| Compound | Symmetry | Method | Density [g/cm³] | Energy above competing phases [meV/atom] | Cohesive energy [eV/atom] | States at Fermi level [per eV per atom] |
|---|---|---|---|---|---|---|
| Be2Pd2Co | I4/mmm | r2SCAN | 8.83 | 121 | 4.44 | 0.40 |